Computed values

C6H4AgN3O3 (space group P-1, #2) by r2SCAN+rVV10 shifted to the HSE06 gap => RI at 589 nm (48° from the c axis) 1.71, RI at 589 nm (42° from the c axis) 2.07, RI at 589 nm (vibration direction 40° from b) 2.16
CaYAgZn (space group P4mm) by r2SCAN => ρλ along the worst axis 21.1 ×10⁻¹⁶ Ω m²
Zr3NbMn8 (space group Cm) by r2SCAN => Mn–Mn nearest-neighbor distance 2.50 Å, minimum niobium–manganese bond distance d_min 2.91 Å, minimum zirconium–manganese bond distance d_min 2.92 Å
rock salt SnP (space group Fm-3m, #225) by G0W0 from r2SCAN => τe at 2 eV (G₀W₀) 13.5 fs, G0W0 electron inelastic mean free path at 2 eV 14.7 nm, G0W0 electron inelastic mean free path at 5 eV 2.9 nm, hot-hole lifetime at 2 eV (G0W0) 12.5 fs, hole IMFP at 2 eV (G0W0) 12.3 nm
SrLaRhO4 (space group I4mm, #107) by r2SCAN => number of 2p electrons per oxygen atom in filled states 5.0, O 2p-band center vs. EF (occupied states) -4.11 eV
ZnHfF6 (space group R-3, #148) by r2SCAN => net magnetization 0.00 μB/atom
Sr3ScRhO6 (space group R-3c), at 600 K by r2SCAN => third-order anharmonic force in classically sampled thermal configurations as a percent of the harmonic force 20, percent of heat-carrying phonon scattering due to four-phonon processes 11, off-diagonal contribution to lattice thermal conductivity in percent 17
SrCo5As3 (space group Cmcm, #63) by r2SCAN => principal component of the electric field gradient at the strontium site 1.26 ×10²¹ V/m², Sr-site field-gradient asymmetry parameter 0.22, modulus of the strontium nuclear quadrupole coupling e²Qq/h 9.32 MHz, highest NQR transition frequency for Sr 1.55 MHz
3C-SiC (110)–AuCu interface by r2SCAN => interfacial energy γ 2.06 J/m2
NiPtNbO6 (space group P42nm, #102) by r2SCAN+U => net magnetization 0.33 μB/atom
VFe (space group Fd-3m) by phonons alone in PBEsol, with the spins held in order, at 300 K => electron-phonon resistivity ρe-ph at T = 300 K 16.89 μΩ cm, electronic mean free path ℓ (300 K, phonon scattering only) 8.4 nm
α-BeH2 by optB86b-vdW => formation energy from the elements -0.10 eV/atom; vs lab value: BeH2 (phase not stated): formation enthalpy = -19.05 kJ/mol (298 K)
AuCd-type MoPt by PBEsol + SOC => superconducting gap parameter Δ 0.21 meV, spread in the pairing gap Δ 51 %, superconducting London penetration depth 50 nm, coherence length 260 nm, Sommerfeld constant γ including the electron-phonon factor (1 + λ) 6.3 mJ/(K² mol of formula units), spin-summed density of states at the Fermi energy 0.90 per eV per atom
β-In0.25Ga1.75O3/β-Al1.5Ga0.5O3 heterostructure, coherently strained to (010)-oriented β-Al0.5Ga1.5O3 by a dielectric-dependent hybrid + SOC (remark: this method failed a lab check: barrier for holes) => hole barrier from β-In0.25Ga1.75O3 into β-Al1.5Ga0.5O3 0.120 eV
Ca3Au3Ge (space group C2/m, #12) by r2SCAN => number of 5d electrons per gold atom in filled states 9.8, Au 5d-band center vs. EF (occupied states) -4.80 eV, number of 4s electrons per germanium atom in filled states 1.7, Ge 4s-band center vs. EF (occupied states) -8.38 eV, number of 4p electrons per germanium atom in filled states 3.6, Ge 4p-band center vs. EF (occupied states) -2.68 eV
AlAsO4 (space group P3121), (10-10) surface, ending in half a plane of AlAs over 2 O by r2SCAN => avg. surface energy γs 1.25 J/m2, E − E_VBM of occupied surface states 2.12 eV, lowest empty surface level below the bottom of the conduction band 0.21 eV, mean surface stress (fxx + fyy)/2 (tension positive) 1.0 N/m